With r2SCAN, we obtain for Rh5Te8 [P-3m1] an energy above hull of 22 meV/atom, a cohesive energy of 3.92 eV/atom, a states at Fermi level of 0.70 per eV per atom, an unenhanced Sommerfeld coefficient of 21.4 mJ/(mol K²), a density of 8.31 g/cm³ and a formation energy with spin-orbit coupling of -0.420 eV/atom. With r2SCAN, we obtain for MgNiAs [Pnma] an energy above hull of 27 meV/atom, a cohesive energy of 3.58 eV/atom, a states at Fermi level of 0.46 per eV per atom, an unenhanced Sommerfeld coefficient of 3.24 mJ/(mol K²) and a density of 5.85 g/cm³. With r2SCAN, we obtain for Pd4BiSb [C2/m] an energy above hull of 81 meV/atom, a cohesive energy of 3.84 eV/atom, a states at Fermi level of 0.39 per eV per atom, an unenhanced Sommerfeld coefficient of 5.46 mJ/(mol K²), a density of 11.67 g/cm³ and a formation energy with spin-orbit coupling of -0.267 eV/atom. Calculations on Hf3PdAl3Si2 [P-62m] with r2SCAN yield an energy above hull of 93 meV/atom, a cohesive energy of 5.48 eV/atom, a states at Fermi level of 0.61 per eV per atom, an unenhanced Sommerfeld coefficient of 12.87 mJ/(mol K²), a density of 8.71 g/cm³ and a formation energy with spin-orbit coupling of -0.672 eV/atom. With r2SCAN, we obtain for EuAuSn [Imm2] an energy above hull of 0.0 meV/atom, a cohesive energy of 3.80 eV/atom, a states at Fermi level of 0.50 per eV per atom, an unenhanced Sommerfeld coefficient of 3.54 mJ/(mol K²), a density of 10.24 g/cm³ and a formation energy with spin-orbit coupling of -0.856 eV/atom. Calculations on Zr3N [R-3c] with r2SCAN yield an energy above hull of 13 meV/atom, a cohesive energy of 6.49 eV/atom, a states at Fermi level of 0.78 per eV per atom, an unenhanced Sommerfeld coefficient of 7.36 mJ/(mol K²) and a density of 6.55 g/cm³. Calculations on NiPt3Zn2 [P4/mmm] with r2SCAN yield an energy above hull of 49 meV/atom, a cohesive energy of 4.52 eV/atom, a states at Fermi level of 0.42 per eV per atom, an unenhanced Sommerfeld coefficient of 5.88 mJ/(mol K²), a density of 15.53 g/cm³ and a formation energy with spin-orbit coupling of -0.390 eV/atom. With r2SCAN, we obtain for La4Ir2In5 [P2/m] an energy above hull of 71 meV/atom, a cohesive energy of 4.49 eV/atom, a states at Fermi level of 0.59 per eV per atom, an unenhanced Sommerfeld coefficient of 15.2 mJ/(mol K²), a density of 8.35 g/cm³ and a formation energy with spin-orbit coupling of -0.662 eV/atom. With r2SCAN, we obtain for BaMgPdGe2 [I-4m2] an energy above hull of 63 meV/atom, a cohesive energy of 3.72 eV/atom, a states at Fermi level of 0.38 per eV per atom, an unenhanced Sommerfeld coefficient of 4.45 mJ/(mol K²) and a density of 6.12 g/cm³. With r2SCAN, we obtain for HfTi2Au6 [C2/m] an energy above hull of 84 meV/atom, a cohesive energy of 4.47 eV/atom, a states at Fermi level of 0.62 per eV per atom, an unenhanced Sommerfeld coefficient of 13.14 mJ/(mol K²), a density of 15.26 g/cm³ and a formation energy with spin-orbit coupling of -0.473 eV/atom. Calculations on BaPdSi4 [C2/m] with r2SCAN yield an energy above hull of 95 meV/atom, a cohesive energy of 4.48 eV/atom, a states at Fermi level of 0.15 per eV per atom, an unenhanced Sommerfeld coefficient of 2.16 mJ/(mol K²) and a density of 4.81 g/cm³. With r2SCAN, we obtain for Hf5Ga3S [P63/mcm] an energy above hull of 0.0 meV/atom, a cohesive energy of 5.64 eV/atom, a states at Fermi level of 0.53 per eV per atom, an unenhanced Sommerfeld coefficient of 11.16 mJ/(mol K²), a density of 11.36 g/cm³ and a formation energy with spin-orbit coupling of -0.828 eV/atom.